First-principles data

Task: estimate the r2SCAN result for TiCuAl2 (space group P3m1).
Answer: unit-cell volume 59.98 Å³ and number of atoms in the cell 4

Task: estimate the HSE06 result for HfFeIr2Co2Al2 (space group P-4m2).
Answer: cell volume 111.6 Å³ and number of atoms in the cell 8

Q: What does PBEsol give for Ag6AsPS8 (space group Pm)?
A: The unit cell volume is 338.7 Å³, the number of atoms in the cell is 16 and the volume per atom is 21.17 Å³.

Q: What does HSE06 give for Al2S3 (space group Cmc21)?
A: The conventional cell volume (20 atoms) is 449.2 Å³.

Q: What does PET-OMAD-S (machine-learned potential) give for indium mononitride (InN) (space group P6_3/mmc)?
A: The unit-cell volume is 104.0 Å³ and the number of formula units Z is 4.

Task: estimate the SevenNet-l3i5 (machine-learned potential) result for WTi2VC4 (space group Pmm2).
Answer: volume of the unit cell (Z = 1) 80.40 Å³

Q: What does PBEsol give for Fe2Co4AlIn (space group P4/nmm)?
A: The cell volume (16 atoms) is 190.9 Å³.

Q: What does r2SCAN give for Cd2Se3S (space group P21)?
A: The unit cell volume is 287.4 Å³ and the number of formula units Z is 2.